r2SCAN meta-GGA gives Na2HfSi2O7 (P-1) a formation energy of -3.03 eV/atom.
r2SCAN meta-GGA gives Mg3TaRh4 (Pmmm) a bulk modulus of 147 GPa.
r2SCAN meta-GGA predicts that Sr2Rh2O7 (Fd-3m) has a nearest neighbours (Rh–O) of 1.98 Å and a nearest neighbours (Sr–O) of 2.26 Å.
r2SCAN meta-GGA gives BiAlWO6 (P31c) a magnetic moment of 0.00 μB/atom.
r2SCAN meta-GGA gives double perovskite Sr2CaUO6 an energy above hull of 0.0 meV/atom, a cohesive energy of 6.21 eV/atom, a density of 5.98 g/cm³ and a formation energy with spin-orbit coupling of -3.422 eV/atom.
r²SCAN+rVV10 gives NdTe (100)/CaO (100) (remark: this method failed a lab check: work of separation) a work of separation of 0.502 J/m².
r²SCAN+rVV10 gives Au (111)/AlSb (111)B (remark: this method failed a lab check: work of separation) a work of separation of 1.61 J/m².
r²SCAN + SOC predicts that La2Pt2O7 (Fd-3m) (remark: The undoped crystal's own electrons and holes change the coefficient by 10 μV/K or more up to 10¹⁹ per cm³ at 900 K, and the second set's often at heavier doping and lower temperature too. Those values, of which some even have their sign reversed, hang on the gap, and on giving electrons and holes the same relaxation time. r2SCAN usually makes a gap too narrow. HSE06 gives these bands a gap of 2.43 eV; The holes are so heavy that they may hop rather than move in bands, which the calculation assumes) has a undoped carriers of each sign (600 K) of 9.1e+15 per cm³ and a undoped carriers of each sign (900 K) of 6.4e+17 per cm³.
r2SCAN meta-GGA predicts that a neutral aluminum-on-tin antisite in Pt5AlSn (P4/mmm) (simulation box of 28 atoms) has a density of states within about 0.4 eV of the Fermi level of 0.476 states/eV per atom.
r2SCAN meta-GGA predicts that Sc5Co4Sb (P4/mmm) (remark: doubtful) has a volume of 17.2 Å³/atom.
r2SCAN meta-GGA predicts that K4Pa3UO12 (Im-3m) has an energy above hull of 1 meV/atom, a cohesive energy of 6.43 eV/atom, a density of 6.48 g/cm³ and a formation energy with spin-orbit coupling of -3.348 eV/atom.
r²SCAN+rVV10 and r²SCAN predicts that YAgTeSe (P2_1) (remark: signs depend on the cell's orientation) has a piezoelectric strain coefficient (d14) of 12.0 pC/N, a piezoelectric strain coefficient (d16) of -1.2 pC/N, a piezoelectric strain coefficient (d21) of -2.6 pC/N, a piezoelectric strain coefficient (d22) of -1.7 pC/N, a piezoelectric strain coefficient (d23) of 5.2 pC/N and a piezoelectric strain coefficient (d25) of 0.9 pC/N.
r2SCAN meta-GGA predicts that Er2SiO4S (Cmce) has a formation energy of -3.37 eV/atom.
r²SCAN+rVV10 predicts that the (110) surface of MgIn6As4Se4 (F-43m) has a surface energy of 0.76 J/m2.
DFT (PBEsol) gives TiRuIrAl (F-43m) a highest zone-centre vibration of the computed cell of 372.1 cm⁻¹.
r2SCAN meta-GGA gives V3Cr2Au (P4/mmm) a states at the Fermi level of 0.79 per eV per atom.